Formula & Symmetry & Method & Result \\
\hline
NiRhPt & I4mm & r²SCAN & resistivity–mean free path product along the worst axis 10.3 ×10⁻¹⁶ Ω m²; current spin polarization 16 % \\
NaBa3Y3Si6O20 & Ama2 & r²SCAN & electric field gradient Vzz at Na -0.69 ×10²¹ V/m²; EFG asymmetry parameter η at the Na site 0.22; size of the Na NMR quadrupolar coupling CQ 1.72 MHz; maximum sodium nuclear quadrupole resonance (NQR) frequency 0.869 MHz \\
Ti6ZnIn & P4/mmm & r²SCAN & 400–700 nm absorption cross section per volume of a sphere in water in the small-particle limit 16 μm²/μm³; 700–1350 nm absorption cross section per volume of a sphere in water in the small-particle limit 4.5 μm²/μm³ \\
Rb3Ag2F9 & P-3m1 & r2SCAN shifted to the HSE06 gap & absorption threshold for vertical transitions at α = 1 μm⁻¹ 2.85 eV; calculated onset energy in excess of the band gap Eg 0.01 eV; absorption threshold for vertical transitions at α = 10 μm⁻¹ 2.87 eV; direct contribution to the absorption coefficient at 589 nm 0.00 per μm; ideal solar cell efficiency η (thickness L = 0.5 μm, direct absorption) 6.4 % \\